Calculated properties

cubic Sc2O3 [Ia-3, #206], aluminum interstitial defect | r2SCAN with HSE06 band edges | emission width at 300 K (hole capture at charge 0) 0.61 eV